Computed values

CrNbCN [R3m, no. 160] | GGA-PBEsol (remark: another spin order may be lower) | magnetic moment 1.81 μB/formula unit
VZnBr₄ [C2/m, no. 12] | PBEsol+SOC (remark: not the ground state) | magnetic moment 3.0 μB/formula unit
CuPt₃O₄ [Pmmm, no. 47] | r²SCAN | magnetic moment 0.76 μB/formula unit
Ti3ReS8 [P-6m2] | optB86b-vdW | magnetic moment 0.00 μB/formula unit
OsFe₅Pt₂ [Cmmm, no. 65] | GGA-PBEsol (remark: another spin order may be lower) | magnetic moment 11.38 μB/formula unit
Li₂CuHfO₄ [C2/m, no. 12] | r²SCAN | magnetic moment 0.00 μB/formula unit
AcScS₃ [Pnma, no. 62] | r²SCAN+rVV10 | magnetic moment 0.00 μB/formula unit
Ir2Co2PbGeO12 [P31m] | DFT-LDA | magnetic moment 0.00 μB/formula unit
Zr₆CuSi₈S₄ [Cmcm, no. 63] | r²SCAN | magnetic moment 0.00 μB/formula unit
Bi₂MgSnO₆ [P2₁/c, no. 14] | r²SCAN | magnetic moment 0.00 μB/formula unit
InGa2Ta3N8 [R-3m] | r²SCANh | magnetic moment 0.00 μB/formula unit
MnCo₂Ge [Fm3̄m, no. 225] | DFT-LDA | magnetic moment 5.00 μB/formula unit
Be2NBr [Pna21] | GGA-PBE | magnetic moment 0.00 μB/formula unit
ZnNiFe₄O₈ [R3m, no. 160] | HSE | magnetic moment 22.00 μB/formula unit
USnTe₄ [P2/m, no. 10] | r²SCAN+rVV10 | magnetic moment 0.00 μB/formula unit
V₃NiPt₄ [Pmmm, no. 47] | r²SCAN | magnetic moment 0.00 μB/formula unit
alpha-CuInSe₂ | HSEsol | magnetic moment 0.00 μB/formula unit
GeSiN2S [R-3m] | r²SCAN+rVV10 | magnetic moment 0.00 μB/formula unit
Li₇BiS₂ [I4₁/amd, no. 141] | r²SCAN+rVV10 | magnetic moment 0.00 μB/formula unit
BaCd₁₅Be₈O₂₄ [P1, no. 1] | r²SCANh | magnetic moment 0.00 μB/formula unit
Cs2LiGdCl6 [Fm-3m] | GGA-PBE | magnetic moment 7.0 μB/formula unit
NaZrNi [Cmcm, no. 63] | r²SCAN | magnetic moment 0.00 μB/formula unit
Li₂IrCl₆ [R3̄, no. 148] | rMS-RPBEl | magnetic moment 1.00 μB/formula unit
Sc3RuBr4 [I41/a] | r²SCAN+rVV10 | magnetic moment 0.50 μB/formula unit
Sc₂GeSe₄ [Fd3̄m, no. 227] | r²SCANh | magnetic moment 0.00 μB/formula unit
Mo₂Mn [I4/mmm, no. 139] | r²SCAN+SOC (remark: not the ground state) | magnetic moment 2.25 μB/formula unit
Pd₄Pt₇In [P1̄, no. 2] | r²SCAN | magnetic moment 2.65 μB/formula unit
KMn4NCl6 [Pma2] | r²SCAN+U | magnetic moment 0.00 μB/formula unit
Ba₁₀Gd₄YCu₁₅O₃₅ [Pmmm, no. 47] | r²SCAN | magnetic moment 0.00 μB/formula unit
KSc₂F₇ [Cmmm, no. 65] | r²SCAN | magnetic moment 0.00 μB/formula unit
EuIBr [Pnma, no. 62] | r²SCAN+rVV10 | magnetic moment 7.00 μB/formula unit
FeAl₃O₆ [R3, no. 146] | GGA-PBEsol | magnetic moment 0.00 μB/formula unit